Simulation summary

According to DFT (r2SCAN), the CdS(10-10)/Mo interface has an energy per unit interface area of 0.86 J m-2.